First-principles data

Calculations on Ba2CaPt2 (Immm) with r2SCAN yield a colour CIELAB (L*) of 68, a colour CIELAB (a*) of 2, a colour CIELAB (b*) of 0.00 and a colour CIELAB (C*) of 2.
Calculations on the In-Ga-Bi compound In6GaBi2 (C2/m) with r2SCAN+rVV10 yield a resistivity times mean free path along worst axis of 17.0 ×10⁻¹⁶ Ω m².
With HSE06, we obtain for Na2MoF5 (P4/mmm) (remark: not the ground state) a lowest optical phonon at the zone centre (negative if imaginary) of -133.0 cm⁻¹.
Calculations on CaCsPSe4 (P2_1/m) with r2SCAN+rVV10 yield a mean Bader charge (Cs) of 0.81 e, a mean Bader charge (Ca) of 1.53 e, a mean Bader charge (P) of 0.54 e and a mean Bader charge (Se) of -0.72 e.